DFT results

O11Tl4U3 (C2/m, #12) by DFT-r2SCAN -> unit cell volume 652.7 Å³, number of formula units Z 2, volume per atom 18.13 Å³